* CoNbSn half-Heusler: the RPA on a second structure type (on r2SCAN's orbitals) relative energy ΔE of the PbFCl structure type (RPA) 360 meV per atom, abs(ΔE_RPA) vs. the PbFCl-type phase 360 meV per atom